Simulation summary

compound, symmetry, theory, result
trigonal Au2Cd3 intermetallic, P-3m1, optB88-vdW, volume of the conventional unit cell (5 atoms) 109.5 Å³
trigonal MgZnO2 (magnesium zinc oxide), P3m1, PET-OMAD-S (machine-learned potential), volume of the conventional unit cell (4 atoms) 47.45 Å³; volume per atom 11.86 Å³
Ta6RhPt5, Immm, r²SCAN, unit cell volume 384.7 Å³; number of formula units Z 2
tetragonal Hf2TaVCr8 intermetallic, P-4m2, AM05, unit-cell volume 161.2 Å³; number of formula units Z 1
orthorhombic RbCu2TaTe4 (rubidium copper tantalum telluride), Ama2, r2SCAN+rVV10, volume of the conventional unit cell 987.2 Å³; number of atoms in the cell 32
hexagonal Re2B3 (rhenium boride), P6_3/mmc, PBEsol, unit cell volume 95.80 Å³; number of formula units Z 2; volume per atom 9.580 Å³
tetragonal CaSc4Ga5 intermetallic, P4/mmm, r2SCAN+D3(BJ), cell volume 192.1 Å³; number of atoms in the cell 10
W3ReMn8, P3m1, r²SCAN, unit-cell volume 144.3 Å³; number of formula units Z 1; volume per atom 12.03 Å³